First-principles data

According to AMSET without the carriers' screening of phonons (r²SCAN's bands fitted to HSE06's, with spin-orbit coupling), In<sub>4</sub>CuAg<sub>3</sub>Te<sub>8</sub> (space group P-4) has a polar optical phonon (POP) fraction of intrinsic electron scattering at 300 K of 96 %, an AMSET n-type PF_best/PF_worst at 300 K and the optimal doping for the best axis of 1.1, a maximum n-type power factor along the best axis at 300 K (AMSET) of 5.8 μW/(cm K²), an AMSET n-type conductivity at 300 K for n = 10¹⁹ cm⁻³ of 928 S/cm and a μ<sub>e</sub> (n = 10¹⁹ cm⁻³, 300 K, AMSET) of 579 cm² V⁻¹ s⁻¹.